r²SCAN gives Ca₅Mg₄Ag [P4/mmm] a unscreened plasma energy of free electrons of 5.28 eV, a least unscreened plasma energy over polarisations of 5.06 eV, a lowest plasmon of 9.71 eV, a plasmonic quality −ε1/ε2 at 633 nm of 0.74, a sunlight absorbed by an opaque piece of 29 % and a daylight through a 10 nm film of 45 %.
r²SCAN predicts that Zr₂S₃ [R3̄] has a unscreened plasma energy of free electrons of 2.90 eV, a least unscreened plasma energy over polarisations of 1.47 eV, a lowest plasmon of 19.76 eV, a plasmonic quality −ε1/ε2 at 633 nm of 0.22, a sunlight absorbed by an opaque piece of 59 % and a daylight through a 10 nm film of 71 %.
r²SCAN gives La₃Ag₄Sn₂Ge₂ [Immm] a unscreened plasma energy of free electrons of 2.63 eV, a least unscreened plasma energy over polarisations of 1.96 eV, a lowest plasmon of 12.24 eV, a sunlight absorbed by an opaque piece of 50 %, a daylight through a 10 nm film of 23 % and a width of hyperbolic range of 0.00 eV.
r²SCAN predicts that LaNi₂Zn₅ [Immm] has a unscreened plasma energy of free electrons of 5.08 eV, a least unscreened plasma energy over polarisations of 4.24 eV, a lowest plasmon of 12.98 eV, a plasmonic quality −ε1/ε2 at 633 nm of 0.79, a sunlight absorbed by an opaque piece of 30 % and a daylight through a 10 nm film of 30 %.
r²SCAN gives ordered Ba₀.₅Sr₀.₅AlGe [P3̄m1] a unscreened plasma energy of free electrons of 3.52 eV, a least unscreened plasma energy over polarisations of 2.73 eV, a lowest plasmon of 11.80 eV, a sunlight absorbed by an opaque piece of 60 %, a daylight through a 10 nm film of 30 % and a width of hyperbolic range of 0.00 eV.
r²SCAN predicts that HoIn [Pm3̄m] has a unscreened plasma energy of free electrons of 4.14 eV, a lowest plasmon of 12.80 eV, a plasmonic quality −ε1/ε2 at 633 nm of 0.17, a sunlight absorbed by an opaque piece of 39 %, a daylight through a 10 nm film of 18 % and a mean interband ε2 from 800 to 2500 nm of 29.
r²SCAN gives ordered Zr₀.₂₅Ti₀.₇₅Ru [Pmmm] a unscreened plasma energy of free electrons of 4.67 eV, a least unscreened plasma energy over polarisations of 4.46 eV, a lowest plasmon of 11.19 eV, a sunlight absorbed by an opaque piece of 44 %, a daylight through a 10 nm film of 12 % and a width of hyperbolic range of 0.00 eV.
r²SCAN gives MgHfPt [P4/nmm] a unscreened plasma energy of free electrons of 4.45 eV, a least unscreened plasma energy over polarisations of 3.33 eV, a lowest plasmon of 13.68 eV, a plasmonic quality −ε1/ε2 at 633 nm of 0.26, a sunlight absorbed by an opaque piece of 38 % and a daylight through a 10 nm film of 24 %.
r²SCAN predicts that Y₂Ru₂Si [C2/c] has a unscreened plasma energy of free electrons of 2.20 eV, a least unscreened plasma energy over polarisations of 1.66 eV, a lowest plasmon of 14.87 eV, a sunlight absorbed by an opaque piece of 44 %, a daylight through a 10 nm film of 21 % and a width of hyperbolic range of 0.00 eV.
r2SCAN+rVV10 gives La₃InSe₂ [Immm] a unscreened plasma energy of free electrons of 2.43 eV, a least unscreened plasma energy over polarisations of 2.15 eV, a lowest plasmon of 11.36 eV, a plasmonic quality −ε1/ε2 at 633 nm of 0.10, a sunlight absorbed by an opaque piece of 56 % and a daylight through a 10 nm film of 51 %.
r²SCAN predicts that Ag2Au9Al4 [P-3m1] has a unscreened plasma energy of free electrons of 6.57 eV, a least unscreened plasma energy over polarisations of 5.41 eV, a plasmonic quality −ε1/ε2 at 633 nm of 1.7, a sunlight absorbed by an opaque piece of 21 %, a daylight through a 10 nm film of 33 % and a width of hyperbolic range of 0.00 eV.
r²SCAN predicts that HfCoNiSn [F4̄3m] has a unscreened plasma energy of free electrons of 1.91 eV, a lowest plasmon of 17.70 eV, a sunlight absorbed by an opaque piece of 49 %, a daylight through a 10 nm film of 29 % and a mean interband ε2 from 800 to 2500 nm of 37.
r²SCAN predicts that Nb₂Co₂Zn [P4/mbm] has a unscreened plasma energy of free electrons of 2.73 eV, a least unscreened plasma energy over polarisations of 2.57 eV, a lowest plasmon of 16.67 eV, a sunlight absorbed by an opaque piece of 42 %, a daylight through a 10 nm film of 14 % and a width of hyperbolic range of 0.00 eV.
r²SCAN predicts that Ti₂Zn [Cmcm] has a unscreened plasma energy of free electrons of 2.15 eV, a least unscreened plasma energy over polarisations of 1.46 eV, a lowest plasmon of 14.86 eV, a sunlight absorbed by an opaque piece of 41 %, a daylight through a 10 nm film of 17 % and a width of hyperbolic range of 0.00 eV.
r²SCAN predicts that TaCoAl₅ [P4/mmm] has a unscreened plasma energy of free electrons of 4.94 eV, a least unscreened plasma energy over polarisations of 3.63 eV, a lowest plasmon of 17.80 eV, a sunlight absorbed by an opaque piece of 43 %, a daylight through a 10 nm film of 28 % and a width of hyperbolic range of 0.00 eV.
r²SCAN predicts that La₂PdPtCu [P2₁/m] has a unscreened plasma energy of free electrons of 2.89 eV, a least unscreened plasma energy over polarisations of 2.69 eV, a lowest plasmon of 11.84 eV, a sunlight absorbed by an opaque piece of 46 %, a daylight through a 10 nm film of 33 % and a width of hyperbolic range of 0.00 eV.
r²SCAN gives WFe2Pt [I-4m2] a unscreened plasma energy of free electrons of 3.95 eV, a least unscreened plasma energy over polarisations of 3.30 eV, a sunlight absorbed by an opaque piece of 42 %, a daylight through a 10 nm film of 15 %, a width of hyperbolic range of 0.00 eV and a mean interband ε2 from 800 to 2500 nm of 40.
r²SCAN gives ordered Hf₀.₅Ti₀.₅Zn [P4/mmm] a unscreened plasma energy of free electrons of 4.56 eV, a least unscreened plasma energy over polarisations of 3.59 eV, a lowest plasmon of 14.73 eV, a plasmonic quality −ε1/ε2 at 633 nm of 0.06, a sunlight absorbed by an opaque piece of 44 % and a daylight through a 10 nm film of 28 %.
r²SCAN gives HfTaMoIr [F4̄3m] a unscreened plasma energy of free electrons of 3.14 eV, a lowest plasmon of 15.10 eV, a sunlight absorbed by an opaque piece of 43 %, a daylight through a 10 nm film of 16 % and a mean interband ε2 from 800 to 2500 nm of 31.
r²SCAN predicts that ScTi₂ [Cmcm] has a unscreened plasma energy of free electrons of 1.65 eV, a least unscreened plasma energy over polarisations of 0.70 eV, a lowest plasmon of 8.35 eV, a sunlight absorbed by an opaque piece of 43 %, a daylight through a 10 nm film of 19 % and a width of hyperbolic range of 0.00 eV.
r²SCAN predicts that Sr2Pd3ZnSn4 [P-4m2] has a unscreened plasma energy of free electrons of 4.97 eV, a least unscreened plasma energy over polarisations of 3.83 eV, a lowest plasmon of 11.91 eV, a plasmonic quality −ε1/ε2 at 633 nm of 0.62, a sunlight absorbed by an opaque piece of 36 % and a daylight through a 10 nm film of 39 %.
r²SCAN gives RhZnGa [Pmmm] a unscreened plasma energy of free electrons of 6.87 eV, a least unscreened plasma energy over polarisations of 5.70 eV, a lowest plasmon of 14.25 eV, a plasmonic quality −ε1/ε2 at 633 nm of 0.81, a sunlight absorbed by an opaque piece of 36 % and a daylight through a 10 nm film of 57 %.
r²SCAN gives Ir₂Ge₅ [C2/c] a unscreened plasma energy of free electrons of 3.90 eV, a least unscreened plasma energy over polarisations of 2.88 eV, a lowest plasmon of 19.59 eV, a sunlight absorbed by an opaque piece of 48 %, a daylight through a 10 nm film of 28 % and a width of hyperbolic range of 0.00 eV.
r²SCAN gives Ti4Co3Rh [R-3m] a unscreened plasma energy of free electrons of 3.78 eV, a lowest plasmon of 15.19 eV, a sunlight absorbed by an opaque piece of 47 %, a daylight through a 10 nm film of 20 %, a width of hyperbolic range of 0.00 eV and a mean interband ε2 from 800 to 2500 nm of 24.
r²SCAN gives CaPtCd [Pnma] a unscreened plasma energy of free electrons of 4.49 eV, a least unscreened plasma energy over polarisations of 4.24 eV, a lowest plasmon of 10.54 eV, a plasmonic quality −ε1/ε2 at 633 nm of 0.28, a sunlight absorbed by an opaque piece of 40 % and a daylight through a 10 nm film of 31 %.
r²SCAN predicts that YZr₂Ru₃ [P4/mmm] has a unscreened plasma energy of free electrons of 5.18 eV, a least unscreened plasma energy over polarisations of 5.09 eV, a lowest plasmon of 11.58 eV, a sunlight absorbed by an opaque piece of 45 %, a daylight through a 10 nm film of 28 % and a width of hyperbolic range of 0.00 eV.
r2SCAN+rVV10 predicts that SrCaRhSi [R3m] has a unscreened plasma energy of free electrons of 4.33 eV, a least unscreened plasma energy over polarisations of 2.20 eV, a lowest plasmon of 11.33 eV, a plasmonic quality −ε1/ε2 at 633 nm of 0.99, a sunlight absorbed by an opaque piece of 40 % and a daylight through a 10 nm film of 55 %.
r²SCAN gives Ag₂Zn₄Ga₅ [C2/m] a unscreened plasma energy of free electrons of 6.05 eV, a least unscreened plasma energy over polarisations of 4.56 eV, a lowest plasmon of 12.50 eV, a plasmonic quality −ε1/ε2 at 633 nm of 0.97, a sunlight absorbed by an opaque piece of 19 % and a daylight through a 10 nm film of 12 %.
r²SCAN gives FeRh₃Ga₂ [P3̄m1] a unscreened plasma energy of free electrons of 3.98 eV, a least unscreened plasma energy over polarisations of 3.74 eV, a lowest plasmon of 19.15 eV, a sunlight absorbed by an opaque piece of 48 %, a daylight through a 10 nm film of 19 % and a width of hyperbolic range of 0.00 eV.
r²SCAN gives La₆RuZn₂ [Amm2] a unscreened plasma energy of free electrons of 1.99 eV, a least unscreened plasma energy over polarisations of 1.43 eV, a lowest plasmon of 11.34 eV, a plasmonic quality −ε1/ε2 at 633 nm of 0.48, a sunlight absorbed by an opaque piece of 33 % and a daylight through a 10 nm film of 23 %.
r²SCAN gives TaGaAl₂ [I4/mmm] a unscreened plasma energy of free electrons of 2.28 eV, a least unscreened plasma energy over polarisations of 2.02 eV, a lowest plasmon of 18.07 eV, a sunlight absorbed by an opaque piece of 49 %, a daylight through a 10 nm film of 13 % and a width of hyperbolic range of 0.00 eV.
r²SCAN predicts that Ni₈Al₂As [Immm] has a unscreened plasma energy of free electrons of 3.77 eV, a least unscreened plasma energy over polarisations of 3.05 eV, a lowest plasmon of 17.23 eV, a plasmonic quality −ε1/ε2 at 633 nm of 0.38, a sunlight absorbed by an opaque piece of 38 % and a daylight through a 10 nm film of 30 %.